## orthorhombic PtCeGe in Pnma
DFT (r2SCAN) results
total magnetic moment: 0.00 μB/formula unit

## orthorhombic MoZn2SrN4 in Pnma
DFT (r2SCAN) results
total magnetic moment: 0.00 μB/formula unit